Simulation summary

We ran r2SCAN on tetragonal La₂MnNi₃P₄ (P4̄m2) and found that its conventional cell volume is 160.0 Å³ and its number of atoms in the cell is 10.
When tetragonal YMnSb₂ (P4/nmm) is calculated with r2SCAN, the conventional cell volume (8 atoms) is 194.4 Å³.
When SnSiGe2 (P3m1) is calculated with LDA, the conventional cell volume is 97.25 Å³ and the number of formula units Z is 1.
We ran PBE on monoclinic NbTi₃Si₃Ge (Pm) and found that its conventional cell volume is 123.5 Å³, its number of formula units Z is 1 and its volume per atom is 15.43 Å³.
When cubic Au₇Cu (Fm3̄m) is calculated with HSE06, the conventional cell volume (Z = 4) is 543.8 Å³ and the volume per atom is 16.99 Å³.
We ran r2SCAN+rVV10 on MgTeO3 (R-3) and found that its conventional cell volume (hexagonal axes) is 438.3 Å³, its number of formula units Z is 6 and its volume per atom is 14.61 Å³.
When tetragonal LaCu₂Ga₂ (I4/mmm) is calculated with r2SCAN, the conventional cell volume (Z = 2) is 183.6 Å³.
We ran r2SCAN+rVV10 on monoclinic La₃(CN₂)₄Br (P2₁/m) and found that its conventional cell volume (32 atoms) is 493.1 Å³.
We ran r2SCAN on WGeSi (Amm2) and found that its conventional cell volume (Z = 8) is 340.8 Å³ and its volume per atom is 14.20 Å³.
We ran r2SCAN+rVV10 on TlSe-type InGaSe₂ and found that its conventional cell volume is 405.8 Å³ and its number of formula units Z is 4.
We ran r2SCAN on NaIn3S5 (Pbam) and found that its conventional cell volume is 775.4 Å³ and its number of formula units Z is 4.
We ran HSE06 on Ru4NiSi5 (C2/m) and found that its conventional cell volume (20 atoms) is 241.0 Å³ and its volume per atom is 12.05 Å³.